Q: What does DFT (r2SCAN) give for Tm(HCO₂)₃ (#160)?
A: The powder SHG coefficient is 1.37 pm/V, the largest nonlinear optical coefficient d with fundamental and second harmonic polarised in the same direction is 1.95 pm/V and the Miller's delta is 0.177 pm/V.

Q: What does r²SCAN+rVV10 give for Te₃Y₂ (#148)?
A: The calculated lowest direct bandgap is 1.46 eV and the calculated SOC-corrected band gap is 0.96 eV.

Task: estimate the r²SCAN + SOC result for Ba₂Bi₂Sr (#36) (remark: The undoped crystal's own electrons and holes change the coefficient by 10 μV/K or more up to 10¹⁹ per cm³ at 900 K, and the second set's often at heavier doping and lower temperature too. Those values hang on the gap, and on giving electrons and holes the same relaxation time. r2SCAN usually makes a gap too narrow. HSE06 gives these bands a gap of 0.88 eV).
Answer: intrinsic Seebeck coefficient along the a axis at 600 K -331 μV K⁻¹, intrinsic Seebeck coefficient along the a axis at 900 K -276 μV K⁻¹, thermopower S (undoped, b direction, 600 K) -605 μV K⁻¹, thermopower S (undoped, b direction, 900 K) -441 μV K⁻¹ and intrinsic c-axis thermopower at 900 K -164 μV K⁻¹

Q: What does HSE06+BSE give for CaO₈S₂Sr (#148) (+0.8% [0001] uniaxial strain)?
A: The lowest direct exciton binding energy is 1.141 eV and the refractive index at 589 nm including excitonic effects is 1.708.

Task: estimate the r²SCAN+rVV10 and r²SCAN result for F₆InScSn (#156).
Answer: electron Fröhlich parameter α_e 5.88, Fröhlich polaron coupling constant for holes 13.0 and effective longitudinal optical phonon frequency 32 meV

Q: What does PBEsol+DMFT at 600 K with a fixed double counting, paramagnetic give for Al₄Mn₃Si₂ (#5)?
A: The PM-state E_gap (DMFT) is 0.0 eV, the DMFT mass enhancement is 1.73, the DMFT-calculated electronic heat capacity coefficient per f.u. is 52.9 mJ/(mol K²), the maximum instantaneous local moment along a single axis (DMFT) is 2.11 μB and the largest screened local moment along one axis from paramagnetic DMFT is 0.91 μB.

Q: What does DFT (r2SCAN) give for O₄PrSb (#14) (remark: 4f levels left out)?
A: The energy above the hull (EAH) is 8 meV per atom, the calculated density is 6.27 g cm⁻³ and the ΔH_f (incl. SOC) is -2.511 eV per atom.

Q: What does DFT (LDA) give for NbO2 (I41/amd) (-3% biaxial strain in the (001) plane)?
A: The calculated energy band gap is 0.0 eV.
In experiments on unstrained NbO2 (I41/a), the band gap is 0.88 eV.

Q: What does DFT (r2SCAN) give for GaPd₂Y₆ (#71)?
A: The real permittivity ε′ at 633 nm is -3.2 and the imaginary part of the dielectric function at 633 nm is 17.

Task: estimate the DFT (r2SCAN) result for C₂CuGaTa₄ (#187).
Answer: volume-normalized absorption cross section of a small nanosphere in water (400–700 nm) 13 μm²/μm³ and volume-normalized absorption cross section of a small nanosphere in water (700–1350 nm) 3.9 μm²/μm³

Task: estimate the DFT-PBEsol result for Ca₂MnO₃ (#71) (+1.2% [010] uniaxial strain).
Answer: net spin moment 0.0 μ_B/atom

Q: What does DFT-PBEsol give for ClHfS₂Tl (#11)?
A: The lowest optical phonon frequency at Γ (imaginary shown as negative) is 26.64 cm^-1.

Q: What does r²SCAN+rVV10 give for the (001) surface of Ba12Pd5Au (C2/m) (ending in 3 Ba over Pd2Au and, on the other side, ending in 3 Ba over 3 Pd)?
A: The average surface energy is 0.27 J/m^2, the cleavage energy is 34.0 meV/Å^2 and the average isotropic surface stress (positive = tensile) is -0.1 N/m.

Task: estimate the r²SCAN+rVV10 result for ZrSnSe3S (Pmn21).
Answer: DOS(E_F) 0.11 per eV per atom

Task: estimate the r²SCAN+rVV10 result for Bi₃GaSe₆ (#166).
Answer: net spin moment 0.0 μ_B/atom

Q: What does DFT (r2SCAN) give for KHf2(AsO4)3 (R-3c)?
A: The energy above the hull (EAH) is 0.0 meV per atom, the atomization energy per atom is 5.44 eV per atom, the calculated density is 4.65 g cm⁻³ and the ΔH_f (incl. SOC) is -2.311 eV per atom.